Calculated properties

Tl2Ag2UTe4 (#12)
functional: r²SCAN+rVV10
energy above the convex hull: 0.0 meV/atom
cohesive energy: 3.54 eV per atom
ρ: 8.24 g/cm3
formation energy with SOC: -0.498 eV per atom

TaCoNi14 (#38)
functional: r²SCAN
formation enthalpy: 0.00 eV per atom

zircon-type HfSiO4, N_O–Y_Hf complex
functional: HSE06
remark: N_O–Y_Hf(+4) may not be converged; the host may rearrange around N_O–Y_Hf(+4); N_O(+5) may not be converged; the host may rearrange around N_O(+5)
E_b (Fermi energy at the valence band edge, energy released on pairing): 1.41 eV

cubic perovskite PbSnO3 (Pm-3m)
functional: r²SCAN
conduction-band effective mass: 0.27 m0